DFT results

Formula, Symmetry, Functional, Result
ThO2, Fm-3m, revPBE, unit cell volume 179.5 Å³; number of atoms in the cell 12
RbY2H6, "I4/mmm, #139", DFT (r2SCAN), unit cell volume (Z = 2) 259.6 Å³
MgTaZn2, "Fm-3m, #225", BEEF-vdW, unit cell volume 268.5 Å³; number of atoms in the cell 16; volume per atom 16.78 Å³
In2Ga4PSb5, "Pm, #6", DFT-LDA, unit cell volume (Z = 1) 338.3 Å³; volume per atom 28.19 Å³
Nb3In, "P63/mmc, #194", mBEEF, unit cell volume 148.7 Å³; number of atoms in the cell 8; volume per atom 18.58 Å³
CsLuScF7, Amm2, DFT (r2SCAN), unit cell volume (Z = 2) 317.3 Å³
Sc12Ni6Bi, "Im-3, #204", DFT (r2SCAN), unit cell volume 742.5 Å³; number of formula units Z 2
γ-calcium sulphate, "P6222, #180", MACE-MPA-0 (machine-learned potential), unit cell volume (18 atoms) 275.8 Å³
Li2CdCl4, "Imma, #74", DFT (r2SCAN), unit cell volume (Z = 4) 603.1 Å³
MgZn3Hg2O6, Pm, DFT (PBEsol), unit cell volume 142.8 Å³; number of formula units Z 1
LaHgCd, "P63/mmc, #194", r2SCAN+rVV10, unit cell volume (Z = 2) 156.0 Å³
CeSm5N6, C2/m, DFT (r2SCAN), unit cell volume 384.7 Å³; number of atoms in the cell 24